Calculated properties

Task: estimate the r2SCAN meta-GGA result for Ti3Cu2 (space group I4/mmm).
Answer: permittivity at 633 nm (ε1) 0.41 and permittivity at 633 nm (ε2) 27

Task: estimate the r2SCAN meta-GGA result for Co$_{5}$TaMg$_{2}$B$_{2}$ (space group P4/mbm, tetragonal).
Answer: volume 11.1 Å³/atom

Q: What does HSE06 hybrid DFT give for a (130) slab of ScCuSrTe$_{2}$S (space group Cmcm, orthorhombic) (outermost layer Cu, subsurface SrS, from the bulk band edges)?
A: The surface electron affinity is 3.55 eV.

Q: What does HSEsol give for Sn$_{15}$Mg$_{16}$GeAs$_{16}$P$_{16}$ (space group C2, monoclinic)?
A: The magnetic moment is 0.00 μB/atom.

Q: What does r2SCAN meta-GGA give for Zn$_{14}$Pt$_{3}$Sc$_{2}$ (space group R$\bar{3}$m, rhombohedral) (spin polarization neglected)?
A: The formation energy is -0.43 eV/atom.

Q: What does WC give for TaTiN2 (space group P321) (on the lattice of TaMoN2)?
A: The calculated band gap is 0.00 eV.

Q: What does r2SCAN+rVV10 give for As$_{3}$Cl$_{11}$ (space group Cm, monoclinic)?
A: The energy above hull is 46 meV/atom, the cohesive energy is 2.45 eV/atom and the density is 2.31 g/cm³.

Q: What does HSE06 hybrid DFT give for a $\mathrm{Li_{Sr}}$ center in Sr$_{3}$O$_{5}$C (space group I4/mcm, tetragonal) (8h position, fractional coordinates 0.18, 0.68, 0)?
A: The transition level above valence band (+1/-1) is 1.21 eV and the transition level below conduction band (+1/-1) is 5.37 eV.

Q: What does HSE06 hybrid DFT give for C$_{8}$H$_{6}$O$_{4}$ (space group P$\bar{1}$, triclinic)?
A: The calculated band gap is 3.60 eV.

Task: estimate the r2SCAN meta-GGA result for CoNi3Cu (space group R3m).
Answer: magnetic moment 0.77 μB/atom

Task: estimate the r2SCAN+rVV10 with HSE06 band edges result for Al vacancy in Ag2InAlTe4 (space group I-4) (in the growth that favours it most).
Answer: formation energy with Fermi level at valence band top (charge -3) 3.98 eV

Q: What does r2SCAN meta-GGA give for V$_{3}$ScO$_{9}$ (space group C2/c, monoclinic)?
A: The bulk over shear modulus is 1.44, the longitudinal sound speed is 4.97 km/s, the transverse sound speed is 2.98 km/s, the mean sound speed is 3.30 km/s, the Debye temperature is 386 K and the minimum lattice thermal conductivity is 0.94 W/(m K).